Calculated properties

Ca3In6BiSb2 (C2/m) was studied in PET-OMat-S (machine-learned potential), where its volume of the conventional unit cell (24 atoms) equals 673.8 Å³ and its volume per atom equals 28.08 Å³.